First-principles data

We ran HSE06 on CsGaS2-mC16 and found that its calculated bandgap is 4.42 eV.
We ran HSE06 on hole-type charge carriers in PrAlH6 in R-3m and found that its thermopower at 300 K for a doping level of 1e+18 cm⁻³ is 591 uV/K, its thermopower at 300 K for a doping level of 1e+19 cm⁻³ is 394 uV/K, its thermopower at 300 K for a doping level of 1e+20 cm⁻³ is 204 uV/K and its thermopower at 300 K for a doping level of 1e+21 cm⁻³ is 82 uV/K.
When Ga3O3(AsO4) in R3m is calculated with r2SCAN, the 11 component of the elastic stiffness tensor in Voigt notation is 234 GPa, the 12 component of the elastic stiffness tensor in Voigt notation is 105 GPa, the 13 component of the elastic stiffness tensor in Voigt notation is 126 GPa, the 33 component of the elastic stiffness tensor in Voigt notation is 271 GPa, the 44 component of the elastic stiffness tensor in Voigt notation is 70.5 GPa and the 14 component of the elastic stiffness tensor in Voigt notation is -4.8 GPa.
When UGe2 in Cmmm is calculated with PBEsol, the volume per atom is 19.2 Å³/atom.
We ran r2SCAN+rVV10 on RbPrHgTe3 in Cmcm and found that its enthalpy of formation is -1.18 eV/atom.
When ZrSe2Cl12 in Fdd2 is calculated with r2SCAN+rVV10, the 44 component of the elastic stiffness tensor in Voigt notation is 8.9 GPa, the 55 component of the elastic stiffness tensor in Voigt notation is 9.5 GPa and the 66 component of the elastic stiffness tensor in Voigt notation is 4.6 GPa.
When ZnNiTcO4 in P1 is calculated with r2SCAN+U, the hole effective mass at 4° from the normal to the ab plane is 4.2 m₀, the effective hole mass along a direction 21 degrees from the crystallographic b axis is 11 m₀ and the mh* (22° from a) is 26 m₀.
When the (11-20) surface of CaAgSb in P63mc (ending in CaAgSb over CaAgSb, from the bulk band edges) is calculated with HSE06, the surface EA is 3.08 eV.
When Ce2ThS5 in Pnma is calculated with r2SCAN, the main component Vzz of the EFG tensor at Th is 14.3 ×10²¹ V/m², the EFG asymmetry (Th) is 0.46, the Th quadrupolar coupling constant CQ (absolute value) is 1072 MHz and the frequency of the uppermost Th NQR line is 310 MHz.
When a neutral Ru vacancy in ZrRuSb in F-43m (Ru-rich) is calculated with r2SCAN, the energy of formation with atoms fixed at their unrelaxed positions is 0.74 eV and the change in net magnetic moment is 0.0 μB.
We ran mBEEF on Pb substituting for Si in Pt2Si in I4/mmm (1 in 8) (remark: doubtful: it includes the strain energy of another functional's geometry) and found that its substitution energy is 3.43 eV.
We ran PBEsol on TiTaNiAu in P4mm and found that its volume per atom is 15.1 Å³/atom.
We ran r2SCAN on Ti10Si3As3 in P-62m and found that its unscreened Drude plasma energy is 2.45 eV, its minimum unscreened ħω_p over polarizations is 1.70 eV, its lowest-energy plasmon is 19.21 eV, its solar absorptance of an opaque sample is 45 %, its luminous transmittance of a 10 nm thick film is 24 % and its hyperbolic window width is 0.00 eV.
We ran r2SCAN with HSE06 band edges on a nitrogen-for-sulfur substitution in Ag4P2S7 in C2/c (site 4e at 0 -0.0 0.25, in the growth that favours it most) and found that its defect formation energy at the valence band maximum (q = 0) is 1.83 eV and its defect formation energy at the valence band maximum (q = -1) is 1.98 eV.
When HfNbMnFe in P4mm is calculated with r2SCAN, the ρλ along the worst axis is 31.4 ×10⁻¹⁶ Ω m².
We ran r2SCAN+U on CuZnAuO4 in Imma and found that its shortest Cu–O bond length is 1.84 Å, its shortest Zn–O bond length is 1.94 Å and its shortest Au–O bond length is 1.99 Å.
We ran HSE06+SOC on Al0.0625Ga0.9375As/AlAs0.9375P0.0625 on Al0.4375Ga0.5625As(110) and found that its conduction-band edge of AlAs0.9375P0.0625 above that of Al0.0625Ga0.9375As is 0.050 eV, its valence-band edge of Al0.0625Ga0.9375As above that of AlAs0.9375P0.0625 is 0.579 eV, its calculated band gap Eg of Al0.0625Ga0.9375As is 1.358 eV and its calculated band gap Eg of AlAs0.9375P0.0625 is 1.987 eV.
When CaNiPb in P4/nmm is calculated with PBEsol (remark: without LO-TO splitting), the maximum zone-center phonon frequency (no LO-TO splitting) is 180 1/cm.
When a fluorine-for-selenium substitution in BaLaAgSe2S in Cmcm (in the growth that favours it most) is calculated with r2SCAN+rVV10 with HSE06 band edges (remark: further charges may be stable), the defect formation energy at the valence band maximum (q = +1) is 0.51 eV, the defect formation energy at the valence band maximum (q = 0) is 2.65 eV and the defect formation energy at the valence band maximum (q = -1) is 4.76 eV.
When Im-3m Mo(111) on P3121 Se(10-10) is calculated with r2SCAN+rVV10, the smallest cross-interface atomic separation is 2.43 Å and the dipole-induced potential shift at the interface is -1.05 eV.
When CaCd3F4Cl4 in Pm is calculated with LDA (remark: doubtful), the hole conductivity effective mass (directional harmonic mean) is 1.964 m₀.
When Ni5Ir in P-62m is calculated with r2SCAN, the D(EF) with spin-orbit interaction is 1.21 per eV per atom and the E_coh with spin-orbit coupling is 4.85 eV/atom.
When FeCoAl2 in P4/mmm is calculated with r2SCAN, the ε″(633 nm) is 18.
When FeNi(100) on a cubic strontium zirconate (110) substrate is calculated with r2SCAN+rVV10, the smallest cross-interface atomic separation is 1.90 Å and the dipole-induced potential shift at the interface is 1.20 eV.